Simulation summary

formula, symmetry, functional, result
ZrInSeS, R3m, r²SCAN+SOC, "volume of the unit cell (hexagonal axes, 12 atoms) 295.8 Å³"
HgMoO4, C2/c, DFT (PBE), volume of the unit cell 354.0 Å³; number of formula units Z 4
CaTaO2N, Cc, HSE06 hybrid DFT, conventional cell volume 250.6 Å³; number of formula units Z 4
SrGa2P2, P63/mmc, PET-OMAD-S+D3(BJ) (machine-learned potential), unit cell volume (10 atoms) 210.5 Å³
Si2SeS3, P21, SCAN+rVV10, unit cell volume 287.8 Å³; number of formula units Z 2
La3HfPd12, P4/mmm, r2SCAN meta-GGA, unit cell volume (16 atoms) 285.1 Å³; volume per atom 17.82 Å³
TiNbCo4Al2, P4/mmm, MACE-MPA-0 (machine-learned potential), volume of the unit cell 101.7 Å³; number of formula units Z 1
wurtzite CuCl, P63mc, GFN1-xTB (tight binding), cell volume (Z = 2) 83.67 Å³